Zn3HgSTe3 [P3m1] by Stillinger-Weber (force field) -> conventional cell volume 216.8 Å³, number of formula units Z 1, volume per atom 27.10 Å³
AgAuTe [Fddd] by PBE+D3(BJ) -> conventional cell volume (Z = 16) 1258 Å³